## Ti3SnO (#221)
r2SCAN results
bulk modulus: 136 GPa

## NdZrSb (#139)
r²SCAN+rVV10 results
bulk modulus: 81 GPa

## YInN2 (#141)
PBEsol results
bulk modulus: 169 GPa

## Pt2Sn3 (P63/mmc)
r2SCAN results
bulk modulus: 119 GPa

## Ni2HfGe (#63)
r2SCAN results
bulk modulus: 180 GPa

## ZrMoCN (#174)
MACE-MPA-0 (machine-learned potential) results
bulk modulus: 227 GPa

## Sr7Al2Ti4V2As2O17 (#139)
r2SCAN results
bulk modulus: 139 GPa

## Rh2HfGe (#139)
r2SCAN results
bulk modulus: 210 GPa